Simulation summary

Mg1 Mn1 (Pm-3m) / LAK / magnetic moment: 0.00 μB per formula unit
Fe2MnO5 (Cmcm) / r2SCAN meta-GGA (remark: other calculations of this phase find no net moment) / magnetic moment per formula unit: 13.00 μB
F3 O4 S1 Sb1 (P212121) / r2SCAN+rVV10 / net magnetic moment: 0.00 μB per formula unit
Fe2O (P-3m1) / r2SCAN+SOC (remark: another spin order may be lower) / total spin moment: 6.80 μB per formula unit
O10 P2 Pb1 V2 (P21/c) / r2SCAN+U (remark: the magnetic order is undecided) / net magnetic moment: 2.00 μB per formula unit
Bi1 La3 O7 (Cmcm) / r2SCAN meta-GGA / total magnetic moment per formula unit: 0.00 μB
K2Nd18Te21 (C2/m) / r2SCAN+rVV10 (remark: 4f moments left out) / magnetic moment per formula unit: 0.00 μB
Li2MgSiC2 (I-42d) / r2SCAN meta-GGA / total spin moment: 0.00 μB per formula unit
C1 Nb2 Se2 (R-3m) / r2SCAN+rVV10 / magnetic moment per formula unit: 0.00 μB
B2 Co1 Ni3 (Fmm2) / DFT-LDA (remark: other calculations of this phase find no net moment) / total spin moment: 0.88 μB per formula unit
Cl6 Cr1 K1 Sc1 (C2/c) / r2SCAN+U+rVV10 / net magnetic moment: 4.00 μB/formula unit
Fe2 N3 Na1 Sr2 (C2/c) / mTASK / total spin moment: 0.00 μB per formula unit
ZnTi(BO3)2 (R-3) / r2SCAN+rVV10 / net moment per formula unit: 0.00 μB
Cu9 Mn2 Sb1 (P4/mmm) / N12 (remark: another spin order may be lower) / magnetic moment: 7.67 μB per formula unit
Cu1 Ge2 P3 (Cc) / r2SCAN meta-GGA / net magnetic moment: 0.00 μB per formula unit
Np3 O8 Th1 (Pm-3m) / r2SCAN meta-GGA / total magnetic moment per formula unit: 9.0 μB
half-Heusler ErAuSn (F-43m) / DFT (PBEsol) (remark: other calculations of this phase find no net moment) / total magnetic moment per formula unit: 2.68 μB
Co3 Ga2 Ni3 (Pmmm) / r2SCAN meta-GGA (remark: another spin order may be lower) / net moment: 5.36 μB/formula unit
Al1 In1 Te2 (C2/c) / r2SCAN+rVV10 / total spin moment per formula unit: 0.00 μB
LuCu3S3 (R-3) / HSE06 hybrid DFT / total magnetic moment per formula unit: 0.00 μB
H1 P3 Sr5 (P63/mcm) / r2SCAN+rVV10 / net magnetisation: 0.00 μB per formula unit
Cd3 Co2 La4 (P2/m) / r2SCAN meta-GGA / total magnetic moment per formula unit: 0.00 μB
Al1 As5 In4 P1 Ti1 (Cm) / DFT (PBE) (remark: another spin order may be lower) / net magnetic moment: 0.97 μB/formula unit
As4 Cu1 La1 Th2 (I-42d) / r2SCAN meta-GGA / total magnetic moment per formula unit: 0.00 μB